DFT results

| compound | space group | method | result |
|---|---|---|---|
| MnAl2(PO4)2(OH)2·8H2O | P-1 | r2SCAN+U | phosphorus 3p occupation number per atom 1.1; occupied P 3p band centre relative to the VBM -6.35 eV; oxygen 2p occupation number per atom 5.1; occupied O 2p band centre relative to the VBM -4.65 eV |
| In5S5Cl | #11 | r2SCAN | indium 5s occupation number per atom 1.2; occupied In 5s band centre relative to the VBM -4.59 eV; indium 5p occupation number per atom 1.4; sulfur 3p occupation number per atom 4.6; occupied S 3p band centre relative to the VBM -2.68 eV; chlorine 3p occupation number per atom 5.4 |
| Cs2Ag2HgCl6 | #166 | r2SCAN+rVV10 | chlorine 3p occupation number per atom 5.7; occupied Cl 3p band centre relative to the VBM -2.12 eV |
| ScZn3 | #63 | r2SCAN | scandium 3d occupation number per atom 2.2; Sc 3d-band center vs. EF (occupied states) -1.56 eV; zinc 3d occupation number per atom 10; Zn 3d-band center vs. EF (occupied states) -7.38 eV |
| C6H6N2O3 | #2 | r2SCAN+rVV10 | nitrogen 2p occupation number per atom 3.7; occupied N 2p band centre relative to the VBM -5.95 eV |
| AgHgSI | P212121 | r2SCAN+rVV10 | iodine 5p occupation number per atom 5.6; occupied I 5p band centre relative to the VBM -1.76 eV |
| SrMgIn2Ga | #119 | r2SCAN | gallium 4p occupation number per atom 2.5; Ga 4p-band center vs. EF (occupied states) -2.96 eV |
| Pu3Au4Al2 | C2/m | r2SCAN | plutonium 6d occupation number per atom 2.4; Pu 6d-band center vs. EF (occupied states) -3.06 eV; plutonium 5f occupation number per atom 5.4; Pu 5f-band center vs. EF (occupied states) -1.02 eV; gold 5d occupation number per atom 9.5; Au 5d-band center vs. EF (occupied states) -5.24 eV |
| Cr2MnSnN | P4/mmm | r2SCAN | chromium 3d occupation number per atom 4.9; Cr 3d-band center vs. EF (occupied states) -2.35 eV; manganese 3d occupation number per atom 5.5; Mn 3d-band center vs. EF (occupied states) -3.29 eV; tin 5s occupation number per atom 1.5; Sn 5s-band center vs. EF (occupied states) -8.44 eV |
| PbHg2S2I2 | #127 | r2SCAN+rVV10 | lead 6s occupation number per atom 2.0; occupied Pb 6s band centre relative to the VBM -7.00 eV; lead 6p occupation number per atom 1.5; mercury 5d occupation number per atom 9.9; occupied Hg 5d band centre relative to the VBM -6.33 eV; sulfur 3p occupation number per atom 4.8 |
| LaPd2Au | #123 | r2SCAN | gold 5d occupation number per atom 9.6; Au 5d-band center vs. EF (occupied states) -5.35 eV |
| C28H22N4O2 | #2 | r2SCAN+rVV10 | carbon 2p occupation number per atom 2.8; occupied C 2p band centre relative to the VBM -4.73 eV; hydrogen 1s occupation number per atom 0.7; occupied H 1s band centre relative to the VBM -5.90 eV; oxygen 2p occupation number per atom 4.6; occupied O 2p band centre relative to the VBM -3.23 eV |